Calculated properties

Task: estimate the r2SCAN+rVV10 result for Tl2US3 [P21/m].
Answer: nearest-neighbour bond length d(U–S) 2.61 Å and nearest-neighbour bond length d(Tl–S) 3.03 Å

Q: What does r²SCAN give for RuScAs [Ima2, no. 46]?
A: The nearest-neighbour bond length d(Ru–As) is 2.49 Å and the nearest-neighbour bond length d(Sc–As) is 2.70 Å.